First-principles data

[r²SCAN] orthorhombic EuPtSb [Pnma]: shear modulus of elasticity = 43.4 GPa, Young's modulus = 112 GPa, Poisson's ratio σ = 0.29, calculated density = 11.1 g/cc, B = 89.2 GPa, universal anisotropy index (5G_V/G_R + K_V/K_R − 6) = 0.20
[r²SCAN+rVV10] MoN(10-11) [P63mc] deposited on WC(10-11) [P-6m2], lattice match 4: work per unit area to separate the interface into two free surfaces = 4.62 J/m2, shortest distance across the interface = 2.14 Å, contact potential difference V_CPD = -0.351 eV
[r²SCAN] Ni6SiTe2 [I4mm]: B = 121 GPa
[r²SCAN+rVV10 with HSE06 band edges] 1T-ZrSe2 [P-3m1], interstitial Zr (remark: further charges may be stable): (+/0) thermodynamic transition level above the valence band edge = 0.96 eV, (+/0) thermodynamic transition level below the conduction band edge = 0.01 eV
[HSE] tetragonal ZnSb2O4 [P42/mbc], native Zn interstitial (remark: further charges may be stable): (2+/0) thermodynamic transition level above the valence band edge = 2.12 eV, (2+/0) thermodynamic transition level below the conduction band edge = 1.50 eV
[r²SCAN] tetragonal Sr2MgAg4In3 [P-4m2]: Fermi-level density of states = 0.53 per eV per atom
[PET-OMat-S (machine-learned potential)] tetragonal NiPd4Al5 [P4/mmm]: lowest zone-centre optic mode frequency (negative when imaginary) = 62.16 1/cm
[r²SCAN] tetragonal Pd4Au3Bi [I4/mmm]: heat of formation = -0.2 eV atom⁻¹
[r²SCAN with HSE06 band edges] tetragonal MgHfN2 [I41/amd], S on the N site, optimal growth conditions for forming the defect: formation energy E_f of the defect with charge +1 for a Fermi level at the top of the valence band = 0.44 eV, formation energy E_f of the defect with charge 0 for a Fermi level at the top of the valence band = 2.22 eV
[r²SCAN+rVV10] amorphous La75Mg25 oxide (remark: a learned potential made the glass): harmonic lattice specific heat C_V at 100 K = 0.184 J g⁻¹ K⁻¹, harmonic lattice specific heat C_V at 150 K = 0.263 J g⁻¹ K⁻¹, harmonic lattice specific heat C_V at 200 K = 0.317 J g⁻¹ K⁻¹, harmonic lattice specific heat C_V at 250 K = 0.352 J g⁻¹ K⁻¹, harmonic lattice specific heat C_V at 300 K = 0.376 J g⁻¹ K⁻¹, harmonic lattice specific heat C_V at 400 K = 0.404 J g⁻¹ K⁻¹
[r²SCAN with HSE06 band edges] triclinic Al11O15N [P1], Al vacancy, Wyckoff 1a (0.27, 0.75, 0.74), at the chemical potential limit that most favors the defect: formation energy E_f of the defect with charge +1 for a Fermi level at the top of the valence band = 7.38 eV, formation energy E_f of the defect with charge 0 for a Fermi level at the top of the valence band = 7.61 eV, formation energy E_f of the defect with charge -2 for a Fermi level at the top of the valence band = 10.94 eV, formation energy E_f of the defect with charge -3 for a Fermi level at the top of the valence band = 15.12 eV
[r²SCAN+rVV10] P-3m1 Sb2Te(0001) on Pm-3m SrTiO3(110) (remark: this method failed a lab check: work of separation): work per unit area to separate the interface into two free surfaces = 0.35 J/m2
[GGA-PBEsol] tetragonal Fe2WCSn [P4/mmm], same cell size and shape as Fe2CrCSn: total magnetic moment per atom = 0.6 μ_B/atom
[r²SCAN+rVV10 shifted to the HSE06 gap] monoclinic C10H12La2O16 [P21/c]: n(589 nm) at 16° from c = 1.59, index of refraction for b-polarized light (589 nm) = 1.69, index of refraction at 589 nm along a principal axis tilted 31° from a = 1.72
[r²SCAN+U shifted to the HSE06 gap] Cd2Fe3O8 [C2]: refractive index at 589 nm for light polarized almost perpendicular to the bc plane = 2.77, n(589 nm) at 3° from c = 3.16, index of refraction for b-polarized light (589 nm) = 3.20
[HSE] rhombohedral YIn2GaBr6 [R3]: calculated direct gap E_g^dir = 3.58 eV, calculated band-gap energy (incl. SOC) = 3.51 eV
[r²SCAN+SOC] tetragonal MoCr2Pt9 [P4/mmm]: magnetocrystalline anisotropy coefficient = -0.93 MJ/m³, magnetic anisotropy ΔE = -0.52 meV per magnetic atom, magnetization due to electron spin = 0.48 T
[GGA-PBEsol] cubic ScCdNi4 [F-43m], -1% axial strain in the [001] direction: lowest zone-centre optic mode frequency (negative when imaginary) = 130.3 1/cm
[DFT-LDA] B3 MgSe, (001)-plane biaxial strain: -1.5%: E(ε) − E(0) = 1.584 meV per atom, average in-plane stress (tensile positive) = -0.683 GPa
[PET-OMat-S (machine-learned potential)] Ca2In3Cu2 [C2/m]: incompressibility = 48 GPa
[r²SCAN] tetragonal Y4ScS5 [I4/mmm]: lightness in the CIE L*a*b* color space = 88, colour parameter a* = -4, CIELAB b* = 31, chroma in the CIE L*a*b* colour space = 31
[r²SCAN] tetragonal ScNi4Al8 [I4/mmm]: heat of formation = -0.6 eV atom⁻¹
[r²SCAN] rhombohedral Y2Sc3In2N7 [R3m]: lowest zone-centre optic mode frequency (negative when imaginary) = 64.76 1/cm, ε_∞ (isotropic average) = 8.516, orientationally averaged refractive index in the long-wavelength limit = 2.918
[r²SCAN] monoclinic CaAl2O4 [P21]: single-crystal elastic constant C46 = 3.6 GPa
[r²SCAN+rVV10] YRh2(100) [Fd-3m] deposited on TaRu(111) [P4/mmm]: work per unit area to separate the interface into two free surfaces = 4.50 J/m2, shortest distance across the interface = 2.43 Å, contact potential difference V_CPD = 0.99 eV
[r²SCAN+rVV10] monoclinic CsTlSiSeS2 [C2/m]: m_e* (DOS) = 1.7 mₑ, 300 K effective density of conduction-band states N_C = 5.8e+19 per cm³, energy separation to the next conduction band = 0.81 eV, hole mass = 1.4 mₑ, hole density-of-states effective mass = 4.0 mₑ, hole effective density of states (Nv) at 300 K = 2e+20 per cm³
[r²SCAN+U] rhombohedral In3VO6 [R-3]: heat of formation = -2.1 eV atom⁻¹
[optB88-vdW] monoclinic ordered In0.625Ga0.375Te0.5Se0.5 [Cm], neutral In vacancy (site 5 of 5), 48 atoms per supercell (remark: doubtful: the moment doesn't fit the electron count, so bands are partly filled on this k-mesh): total spin moment m_s of the cell = 0.561 Bohr magnetons, maximum site-projected spin moment = 0.098 Bohr magnetons
[r²SCAN] Fr2CuAgTiTe4 [C222]: mean atomic volume = 36 Å^3/atom
[r²SCAN+rVV10] non-crystalline Ta2O5-ZnO (molar ratio 48.1:51.9) (remark: a learned potential made the glass): mass density (ρ) = 7.244 g/cc, Young's modulus = 90.332 GPa, mean cationic coordination number ⟨CN⟩ = 5.207, average distance between bonded atoms = 1.970 Å, energy of formation ΔE_f = -2.685 eV atom⁻¹
[HSE06+SOC] AlAs1−xSbx (x = 0.5625)/GaAs1−xSbx (x = 0.5625) heterostructure, (001) orientation, at the in-plane lattice constant of InP: conduction band offset of GaAs0.4375Sb0.5625 with respect to AlAs0.4375Sb0.5625 = -0.333 eV, valence band offset of AlAs0.4375Sb0.5625 with respect to GaAs0.4375Sb0.5625 = -0.454 eV, calculated energy gap of AlAs0.4375Sb0.5625 = 1.48 eV, calculated energy gap of GaAs0.4375Sb0.5625 = 0.693 eV
[r²SCAN] hexagonal UCuGa [P63/mmc]: magnitude of the U spin magnetic moment with spin-orbit coupling = 2.14 Bohr magnetons